DFT results

Within DFT-r2SCAN, intermetallic Ca6MgGa5 [Cmmm] is found to have a mass per unit volume of 3.38 g cm⁻³, an energy relative to competing phases of 58 meV/atom, a cohesive energy Ec of 2.79 eV atom⁻¹ and a Fermi-level density of states of 0.47 per eV per atom. Within r2SCAN + spin-orbit coupling, holes in Sc3TaO7 [C2221] is found to have a Seebeck coefficient α for a doping density of 1e+18/cm³ at 600 K of 741 uV/K, a Seebeck coefficient α for a doping density of 1e+19/cm³ at 600 K of 543 uV/K, a Seebeck coefficient α for a doping density of 1e+20/cm³ at 600 K of 346 uV/K and a Seebeck coefficient α for a doping density of 1e+21/cm³ at 600 K of 157 uV/K. ordered Cd0.6Zn0.4Te0.2Se0.8 [Imm2] was studied in r2SCAN and r2SCAN+rVV10 (remark: signs depend on the cell's orientation), where its EO coefficient r42 equals 3.42 pm/V, its EO coefficient r23 equals 3.38 pm/V, its EO coefficient r51 equals -2.79 pm/V, its EO coefficient r13 equals -2.57 pm/V and its EO coefficient r33 equals 0.66 pm/V. Within LDA+SOC, Sc2InAlN4 [P3m1] is found to have a Debye characteristic temperature from elastic data of 485.8 K. intermetallic Ti7Al6 [R-3m] was studied in DFT-r2SCAN, where its magnetization M equals 0.03 μ_B/atom. Within DFT-r2SCAN, VNi12Si3 [P4/mmm] is found to have an average volume per atom of 10.5 Å3/atom. Within DFT-r2SCAN, intermetallic ScMg8Pt6 [R-3] is found to have a 15 component of the elastic stiffness tensor in Voigt notation of -0.8 GPa. Within DFT-r2SCAN, intermetallic CeCu5Sn [Pnma] is found to have an average net Bader charge per Ce atom of 1.45 e, an average net Bader charge per Cu atom of -0.25 e and an average net Bader charge per Sn atom of -0.19 e. magnesium manganese indium oxide (MgMnInO4) [P4_122] was studied in r2SCAN+U (remark: without LO-TO splitting), where its highest Γ-point phonon frequency equals 694 cm⁻¹. Within r2SCAN+rVV10, amorphous LaHfO (atomic ratio La:Hf:O = 18.2:18.2:63.6) (remark: a learned potential made the glass) is found to have a Cahill-Pohl minimum thermal conductivity at room temperature of 0.78 W m-1 K-1, a high-T Cahill-Watson-Pohl minimum thermal conductivity of 0.85 W m-1 K-1, a speed of sound (longitudinal) of 4.54 km/s and a shear wave velocity of 2.31 km/s. intermetallic Ba2AgAl7 [P-4m2] was studied in DFT-r2SCAN (remark: metallic, and in good metals electrons carry most of the heat), where its Pugh's ductility index (B/G) equals 1.72, its compressional wave velocity equals 4.93 km/s, its shear sound velocity equals 2.82 km/s, its vm equals 3.14 km/s, its Debye temperature (ΘD) equals 325 K and its minimum lattice thermal conductivity κ_min equals 0.71 W m-1 K-1. Within HSE06+BSE, ilmenite-type LiNbO3 [R-3] is found to have an electron–hole binding energy of the lowest direct excitonic state of 1.016 eV, an excitation energy of the lowest-lying bright excitonic state of 4.612 eV and an index of refraction n at a wavelength of 589 nm accounting for electron-hole attraction of 2.199. Experimentally, LiNbO3 (R3c) has a refractive index of 2.29 (single crystal, at 633 nm, listed as n0). Within DFT-r2SCAN, strontium lanthanum zinc oxide (SrLa2ZnO5) [I4/mcm] is found to have a n(La 5d) per atom summed over filled states of 1.2, a band center ε_5d − E_VBM of occupied La states of -2.30 eV, a n(La 4f) per atom summed over filled states of 0.2, a band center ε_4f − E_VBM of occupied La states of -1.40 eV, a n(Zn 3d) per atom summed over filled states of 9.9 and a band center ε_3d − E_VBM of occupied Zn states of -4.78 eV. Li on Zn's site in ZnSiAsP [Cc] (in the growth that favours it most) was studied in r2SCAN with HSE06 band edges, where its formation energy at the VBM for charge state 0 equals 1.20 eV and its formation energy at the VBM for charge state -1 equals 1.23 eV. FeCu2 [P21/m] was studied in SevenNet-l3i5 (machine-learned potential) (remark: not the ground state), where its formation energy per atom equals 0.13 eV atom⁻¹. calcium palladium indium germanide (Ca2Pd4InGe3) [P-4m2] was studied in DFT-r2SCAN, where its principal component of the electric field gradient at the calcium site equals 0.89 ×10²¹ V/m², its Ca quadrupolar asymmetry parameter ηQ equals 0.58, its magnitude of e²qQ/h at the Ca site equals 0.876 MHz, its frequency of the uppermost Ca NQR line equals 0.181 MHz, its principal component of the electric field gradient at the indium site equals -8.18 ×10²¹ V/m² and its In quadrupolar asymmetry parameter ηQ equals 0.00. radium copper oxide (RaCu3O4) [Cmmm] was studied in r2SCAN+U, where its principal component of the electric field gradient at the radium site equals -36.2 ×10²¹ V/m², its Ra quadrupolar asymmetry parameter ηQ equals 0.05, its principal component of the electric field gradient at the oxygen site equals 7.38 ×10²¹ V/m², its O quadrupolar asymmetry parameter ηQ equals 0.81, its magnitude of e²qQ/h at the O site equals 4.57 MHz and its frequency of the uppermost O NQR line equals 1.25 MHz. Within DFT-HSE06, the F_Se defect in copper indium zirconium selenide (CuInZrSe3) [Cmcm] (site 8f at 0 0.37 0.05) is found to have a trap level Et − Ev (0/1+) of 0.79 eV and a trap depth Ec − Et (0/1+) of 0.00 eV. Within DFT-HSE06, tungsten nickel gallium carbide (W4NiGaC2) [P-6m2] is found to have a Hill shear modulus of 106.8 GPa, an E_VRH of 281.1 GPa, an elastic stiffness coefficient c11 of 411.7 GPa, an elastic stiffness coefficient c12 of 178.0 GPa, an elastic stiffness coefficient c13 of 191.5 GPa and an elastic stiffness coefficient c33 of 357.9 GPa. Ca7Ge3N2 [Cmmm] was studied in DFT-r2SCAN, where its λ_dip (reflectance) equals 610 nm and its R at the reflectance dip equals 35 %. manganese uranium iodide (MnUI6) [P-31m] was studied in r2SCAN+U+rVV10, where its calculated direct band gap equals 0.95 eV and its calculated band gap with SOC equals 0.65 eV. Zn8Fe4NO32P7 [P1] was studied in r2SCAN+U, where its mass per unit volume equals 4.00 g cm⁻³ and its energy relative to competing phases equals 100 meV/atom. The neutral Va_S defect (next to 2 Au) in lanthanum gold sulfide (LaAuS2) [Pc] (32-atom cell, from the pure elements) was studied in AM05 (remark: doubtful: it includes the strain energy of another functional's geometry), where its formation enthalpy equals 2.21 eV. Within WC, Sc2TeSe [P-6m2] (+3% uniaxial strain along [0001]) is found to have a near-Fermi-level density of states (DOS, window half-width ≈ 0.2 eV) of 0.790 states/eV per atom and a Fermi velocity averaged over the Fermi surface of 2.827 10⁵ m/s.